Calculated properties

## AsLaTe (P4/nmm)
r2SCAN+rVV10 results
formation energy: -1.4 eV/atom

## Cl2H12Sr7 (P-6)
DFT-r2SCAN results
volume: 16 Å³/atom